DFT results

## melt-quenched amorphous Si0.42C0.58 (mass density 2.236 g cm⁻³)
r²SCAN+rVV10 results
remark: a learned potential made the glass
E-modulus: 182 GPa
mean bond distance: 1.858 Å
ΔE_f: 0.431 eV/atom
hydrostatic stress (compression positive): -7.4 GPa

## AgLaS2SeSr (space group Cmcm)
r²SCAN+rVV10 results
hole effective mass along a: 0.92 m0
hole mass parallel to the c-axis: 1.1 m0
hole effective mass along [010]: 3.9 m0

## O3RaSr2 (space group P-3m1)
r²SCAN results
bulk modulus: 82 GPa

## B3K2O8Sb (space group P21/c)
r²SCAN results
K 3p electron count per atom (filled states): 6.0
occupied K 3p band center relative to the valence band maximum: -11.01 eV
Sb 5s electron count per atom (filled states): 0.7
occupied Sb 5s band center relative to the valence band maximum: -8.67 eV
Sb 5p electron count per atom (filled states): 1.2
occupied Sb 5p band center relative to the valence band maximum: -5.34 eV

## Hf6NiAl2 (space group P-62m)
r²SCAN results
bulk modulus: 126 GPa

## Ag4GeSn3Sr2 (space group P-4m2)
r²SCAN results
average QTAIM charge of Sr: 1.43 e
average QTAIM charge of Ag: -0.51 e
average QTAIM charge of Sn: -0.16 e
average QTAIM charge of Ge: -0.31 e

## Ti4MoC5 (space group I4/m)
r²SCAN results
calculated density: 5.71 g cm⁻³
cohesive energy E_c: 7.07 eV/atom
total density of states (TDOS) at E_F: 0.28 per eV per atom

## Br6NaNiRb2 (space group R-3m)
r²SCAN+U+rVV10 results
V_zz at the Br nucleus: 25.1 ×10²¹ V/m²
Br quadrupolar asymmetry parameter η_Q: 0.01
magnitude of the Br quadrupole coupling constant: 187 MHz
maximum bromine nuclear quadrupole resonance (NQR) frequency: 93.6 MHz

## MoVSe4 (space group Pm), sheet, 1 layer
DFT-LDA results
E_vac − E_F: 5.68 eV

## As4Ni4VZr2 (space group Pm)
r²SCAN results
magnetization: 0.081 T
degree of spin polarisation at the Fermi energy: 62 %

## m-zirconia, Si_{Zr}–V_{O} pair
HSE results
metastable transition level ε(2+/1+) measured from the VBM: 4.25 eV
metastable transition level ε(2+/1+) measured down from the CBM: 0.96 eV
metastable transition level ε(1+/0) measured from the VBM: 3.82 eV
metastable transition level ε(1+/0) measured down from the CBM: 1.39 eV

## Ag2In3Mg4 (space group P-1)
r²SCAN results
C44: 15.2 GPa
C55: 14.0 GPa
C66: 16.1 GPa
C14: -2.6 GPa
C15: 0.1 GPa
C16: -0.6 GPa

## Al3Y2Zn (space group Fmmm)
r²SCAN results
interband ε_2 averaged over 800–2500 nm: 22

## Au2MgO4 (space group I41/a), hole-type charge carriers
HSE06 + SOC results
thermopower S with 1e+18 carriers/cm³ at room temperature: 587 μV/K
thermopower S with 1e+19 carriers/cm³ at room temperature: 394 μV/K
thermopower S with 1e+20 carriers/cm³ at room temperature: 236 μV/K
thermopower S with 1e+21 carriers/cm³ at room temperature: 137 μV/K

## ordered Mg0.5Cd0.5Se (space group P-4m2), (1 0 0) face, top layer MgSe, then CdSe, from the bulk band edges
r²SCAN+rVV10 results
surface ionization potential: 6.12 eV

## Ti2O2F3 (space group Cc)
r²SCAN+U and HSE06 results
C44: 107 GPa
C55: 35.4 GPa
C66: 36.7 GPa
C15: 6.0 GPa
C25: -16.6 GPa
C35: -23.0 GPa

## BeCd3HgTe5 (space group P1)
HSE results
V/N: 32.2 Å³/atom

## ScNi2Ga (space group Fm-3m), neutral Ni vacancy, 32-atom cell
GGA-PBEsol results
electronic DOS in a window of about ±0.4 eV centered on the Fermi energy: 0.646 states/eV per atom

## CuInS4Si (space group I-4), F_{S} defect
r²SCAN with HSE06 band edges results
zero-phonon line for hole capture in charge state 0: 1.69 eV
relaxation energy E_rel (hole capture, initial charge 0): 0.62 eV
average vibrational quantum for hole capture by a center of charge 0: 24 meV
classical hole capture barrier (q = 0): 0.46 eV
emission peak energy for radiative hole capture in charge state 0: 1.07 eV
FWHM at room temperature of the luminescence from hole capture by a centre of charge 0: 0.44 eV

## Rb2LiAlF6 (space group R-3m)
r²SCAN results
formation energy from the elements: -3.47 eV/atom

## RhSr2Zn (space group R3m)
r²SCAN results
room-temperature resistivity: 16.6 μΩ-cm

## GaIr2V (space group I4/mmm)
r²SCAN results
volume-normalized absorption cross section of a small nanosphere in water (400–700 nm): 6.6 μm²/μm³
volume-normalized absorption cross section of a small nanosphere in water (700–1350 nm): 3.6 μm²/μm³

## N6Zn (space group P21/c), +0.5% biaxial strain in the (100) plane
rVV10 results
strain energy: 0.083 meV atom⁻¹
average in-plane stress (σ_xx + σ_yy)/2 (tensile > 0): 0.178 GPa

## Lu4O9Sr3 (space group R3)
r²SCAN results
C15: -4.3 GPa